Nb-V-Cr compound NbVCr [Imma, No. 74] | DFT (r2SCAN) | energy above the ground-state hull 23 meV per atom | energy of cohesion 4.87 eV atom⁻¹ | total density of states (TDOS) at E_F 0.45 per eV per atom | unrenormalized Sommerfeld coefficient γ_0 3.15 mJ/(mol K²) | ρ_calc 7.51 g/cm³
Mg-Fe-Pt compound MgFePt2 [P4/mmm, No. 123] | DFT (r2SCAN) | energy above the ground-state hull 31 meV per atom | energy of cohesion 5.03 eV atom⁻¹ | total density of states (TDOS) at E_F 0.24 per eV per atom | unrenormalized Sommerfeld coefficient γ_0 2.24 mJ/(mol K²) | ρ_calc 13.18 g/cm³ | energy of formation including the spin-orbit interaction -0.573 eV atom⁻¹
Ta-Mn-Ru compound Ta5MnRu6 [Immm, No. 71] | DFT (r2SCAN) | energy above the ground-state hull 20 meV per atom | energy of cohesion 7.14 eV atom⁻¹ | total density of states (TDOS) at E_F 0.73 per eV per atom | unrenormalized Sommerfeld coefficient γ_0 20.6 mJ/(mol K²) | ρ_calc 14.03 g/cm³ | energy of formation including the spin-orbit interaction -0.418 eV atom⁻¹
Ag-In-Ga compound AgInGa [Pmmm, No. 47] | DFT (r2SCAN) | energy above the ground-state hull 63 meV per atom | energy of cohesion 2.68 eV atom⁻¹ | total density of states (TDOS) at E_F 0.30 per eV per atom | unrenormalized Sommerfeld coefficient γ_0 2.13 mJ/(mol K²) | ρ_calc 7.81 g/cm³